Simulation summary

LDA predicts that ScMn5 in F-43m, #216 (remark: not the ground state) has a total magnetic moment of 0.00 μB/formula unit. r2SCAN+rVV10 gives Ba2NdAlO5 in P21, #4 (remark: 4f moments left out) a total magnetic moment of 0.00 μB/formula unit. r2SCAN predicts that B3AsSe6 in R-3, #148 has a total magnetic moment of 0.00 μB/formula unit. rVV10 predicts that CdMnSn in P4/nmm, #129 (remark: not the ground state) has a total magnetic moment of 0.00 μB/formula unit. r2SCANh predicts that NiIn18Mo2O36 in P1 (remark: the magnetic order is undecided) has a total magnetic moment of 2.00 μB/formula unit. r2SCAN gives TiIr2 in Immm, #71 a total magnetic moment of 0.00 μB/formula unit. r2SCAN gives L12 Mn3Ir in Pm-3m, #221 a total magnetic moment of 3.70 μB/formula unit. r2SCAN gives Mg2CoB2O6 in Pnnm (remark: another spin order may be lower) a total magnetic moment of 3.00 μB/formula unit. optB86b-vdW gives tin sesquisulfide in P-3m1, #164 a total magnetic moment of 0.00 μB/formula unit. r2SCAN gives TaSiP in P4/nmm, #129 a total magnetic moment of 0.00 μB/formula unit. PBEsol gives Co5Ni3Ru2 in Amm2, #38 (remark: another spin order may be lower) a total magnetic moment of 8.88 μB/formula unit. r2SCAN gives VRuPt2 in Pmmn, #59 a total magnetic moment of 0.6 μB/formula unit. PBE gives Fe5NiO8 in R-3m (remark: not the ground state) a total magnetic moment of 22.83 μB/formula unit. TM predicts that WCr2PtN in P4/mmm, #123 has a total magnetic moment of 0.00 μB/formula unit. r2SCAN gives Fe2CoPt in P4/mmm a total magnetic moment of 0.00 μB/formula unit. r2SCAN+rVV10 predicts that GaNH2 in P-3m1, #164 has a total magnetic moment of 0.00 μB/formula unit.